| Crystal | Space group | System | Functional | Result | experimental value |
|---|---|---|---|---|---|
| La2Y | Immm, No. 71 | - | r²SCAN | atomisation energy per atom 3.96 eV/atom; theoretical density 5.70 g/cm^3 | - |
| Mg3HfIr8 | P3m1, No. 156 | on the lattice of Mg3HfCo8 | GGA-PBEsol | mean NN distance 2.472 angstrom; average distance from the Ir site to its first coordination shell 2.494 angstrom | - |
| Pt3TeS3Se2 | P3m1, No. 156 | -3% biaxial strain in the (0001) plane, other dimensions held | HSE06+D3(BJ) | average DOS within approximately ±0.2 eV of the Fermi level 0.067 states/eV per atom | - |
| AgSnSe2 | R-3m, No. 166 | - | r²SCAN | shear modulus 27.9 GPa; tensile modulus 73.6 GPa; Poisson ratio 0.32; theoretical density 6.92 g/cm^3; K 67.1 GPa; A^U 0.37 | AgSnSe2 (cubic, Fm-3m): density = 6.98 g/cm³ (X-ray density) |
| CaScAu4 | P4/mmm | - | r²SCAN | reflectivity at 450 nm 43 %; reflectivity at 550 nm 50 %; reflectivity at 633 nm 44 %; reflectivity at 650 nm 45 % | - |
| Ag2HgSiSe2Te2 | Cm, No. 8 | Cm order with 50% unlike pairs | GGA-PBEsol | relative energy vs. Fmm2 ordering -1.867 meV/atom | - |
| K3AgF7 | Cm, No. 8 | - | r2SCAN + SOC | magnetic anisotropy constant K 0.17 MJ/m³; MCA energy 0.20 meV per magnetic atom; spin part of the magnetisation 0.06 T | - |
| AgCuI2 | I-42d | - | r2SCAN+rVV10 | theoretical density 5.82 g/cm^3; energy relative to competing phases 26 meV/atom; atomisation energy per atom 2.76 eV/atom | - |
| SrPuH2Cl8 | C2/m, No. 12 | - | r2SCAN+rVV10 | strontium electric field gradient (Vzz) -6.24 ×10²¹ V/m²; asymmetry parameter η of the Sr EFG tensor 0.70; absolute value of the nuclear quadrupole coupling constant of strontium 46.1 MHz; position of the highest-frequency peak in the strontium NQR spectrum 7.36 MHz; hydrogen electric field gradient (Vzz) 1.66 ×10²¹ V/m²; asymmetry parameter η of the H EFG tensor 0.04 | - |
| Sc2S2Se | R3m | - | v2-sregTM | hole eff. mass (directional harmonic avg.) 0.922 m_0 | - |
| Hg2GeSiAs4 | I-42m, No. 121 | - | GGA-PBEsol | bulk elastic modulus 62 GPa | - |
| hexagonal perovskite Ba3Cr2WO9 | - | at 300 K | r2SCAN+U | lattice thermal conductivity 6.5 W m-1 K-1; kL (no isotope scattering) 6.6 W m-1 K-1; phonon thermal conductivity κph in grains of size 100 nm 4.0 W m-1 K-1; lattice thermal diffusivity αL 2.6 mm²/s; isochoric heat capacity per unit volume 2.48 MJ/(m³ K); heat-capacity-weighted anharmonic linewidth (% of frequency) 1.2 | - |
| ScMo2Si2 | P4/mbm | - | DFT-LDA | cell volume per atom 14.8 A^3/atom | - |
| ZrTiN | Pmmn | - | r²SCAN | rms displacement of Zr along the a axis at 298 K 0.059 angstrom; rms displacement u_rms of Zr along [010] at T = 298 K 0.084 angstrom; √⟨u_c²⟩ of Zr at 298 K 0.063 angstrom; rms displacement of Ti along the a axis at 298 K 0.059 angstrom; rms displacement u_rms of Ti along [010] at T = 298 K 0.051 angstrom; √⟨u_c²⟩ of Ti at 298 K 0.068 angstrom | - |
| Li2SrBe4O6 | P4/ncc, No. 130 | - | r²SCAN | average electron effective mass 1.70 m_0 | - |
| β-Al0.25Ga1.75O3/β-Al0.25In0.25Ga1.5O3 heterojunction, coherently strained to (−201)-oriented β-Al0.25Ga1.75O3 | - | - | a dielectric-dependent hybrid + SOC | CBM of β-Al0.25In0.25Ga1.5O3 relative to β-Al0.25Ga1.75O3 -0.109 eV; computed energy gap of β-Al0.25Ga1.75O3 5.306 eV; computed energy gap of β-Al0.25In0.25Ga1.5O3 5.080 eV | - |